First-principles data

According to r2SCAN+rVV10, orthorhombic K2CuTaS4 (space group Fddd) has a calculated least direct gap of 2.68 eV and a calculated band gap with spin-orbit coupling of 2.56 eV.